DFT results

[MACE-MPA-0 (machine-learned potential)] GaAlO3 (space group P21/m, no. 11), cell parameters taken from ScAlO3 (remark: without LO-TO splitting): highest zone-center phonon = 703 cm-1
[r²SCAN] Ba2ScNaO4 (space group P4/mmm, no. 123): density = 4.516 g/cm³, mean distance to the nearest neighbour = 2.267 Å, lattice constant a = 4.120 Å, lattice constant c = 8.805 Å, mean distance from the Na site to its 2 nearest neighbours = 2.154 Å
[PBEsol] Ta2GeSi3 (space group P4mm, no. 99): resistivity at 300 K = 10.4 μΩ cm [experiment: TaGe0.5Si1.5 (alloy, P6222): resistivity 73 μΩ cm (298 K)]
[HSE06] (101) zircon-type ScAsO4 surface, terminated by Sc over 2 O, from the bulk band edges: surface electron affinity = 1.75 eV